[DFT-r2SCAN] radium lutetium silver sulfide Ra₂LuAg₅S₆ in C2/m, #12: mean Bader basin volume V_Bader of Ag = 19.9 Å³, mean Bader basin volume V_Bader of Ra = 29.5 Å³, mean Bader basin volume V_Bader of Lu = 14.4 Å³, mean Bader basin volume V_Bader of S = 26.5 Å³
[DFT-HSE06] LiSn(PO4)(OH) in P-1: calculated E_g^dir = 4.17 eV, calculated fundamental gap including spin–orbit effects = 3.92 eV, calculated minimum vertical band gap in the presence of SOC = 4.16 eV
[DFT-r2SCAN] Gd2 O5 Si1 in C2/c, #15: C46 = 11.7 GPa
[DFT-PBEsol] lanthanum ruthenium selenide La₂RuSe in P4/mmm, #123: elastic stiffness c33 = 173.8 GPa, elastic stiffness c44 = 28.10 GPa, ν_H = 0.318
[HSE06 + spin-orbit coupling] ZnO/Cd0.125Zn0.875O on GaN(10−10) (remark: this method failed a lab check: barrier for holes): ΔE_v (ZnO relative to Cd₀.₁₂₅Zn₀.₈₇₅O) = -0.0555 eV
[r2SCAN+rVV10] thallium calcium uranium sulfide Tl₂Ca₂US₆ in C2/m, #12: distance to the convex hull = 60 meV/atom, E_coh = 4.56 eV per atom, D_calc = 5.04 g/cc, formation energy E_f calculated with spin–orbit coupling (SOC) = -1.490 eV per atom
[r2SCAN+U] magnesium vanadium oxide Mg₂VO₃ in P3̄m1, #164, (101̄0)-oriented surface, outermost layer MgO, subsurface VO: μ_loc (topmost V atoms) = 1.48 μB
[DFT-r2SCAN] Dy-Mg-Cu compound DyMg₂Cu₉ in P6₃/mmc, #194: L* (CIELAB colour) = 86, CIE a* = 5, b* value = 7, CIE 1976 a,b chroma = 8
[DFT-r2SCAN] Ba-Ag-Zn-In compound BaAgZnIn₂ in Imm2, #44: maximum ρλ over the transport axes = 19.7 ×10⁻¹⁶ Ω m²
[DFT-r2SCAN] TiFe4Pd in F-43m: incompressibility = 159 GPa
[DFT (LDA)] C6 Si5 W1 in P2, #3, point defect P_C (next to 3 Si and 1 W), substituted fraction x = 1/12: average DOS within approximately ±0.4 eV of the Fermi level = 0.329 states/eV per atom
[DFT-HSE06] Ga6 N3 P1 Sb2 in Cm, #8: average volume per atom = 19 Å^3/atom
[DFT-r2SCAN] sodium palladium germanide NaPd₃Ge₂ in Imma, #74: elastic shear modulus = 40.2 GPa, Young's modulus E = 107 GPa, Poisson's ratio ν = 0.33, D_calc = 7.65 g/cc, hydrostatic bulk modulus = 97.6 GPa, universal anisotropy factor A_U = 0.61
[DFT-HSE06] francium lithium molybdenum bromide Fr₂LiMoBr₆ in Fm3̄m, #225: calculated band-gap energy = 3.0 eV
[DFT-r2SCAN] monoclinic Cu2GeS3 in Cc, self-trapped hole (remark: no self-trapped carrier was found): self-trapping energy E_ST = 0.00 eV
[r2SCAN+rVV10, from the Fermi surface] TlBi2Te3 in P-3m1: mean plasma frequency = 3.88 eV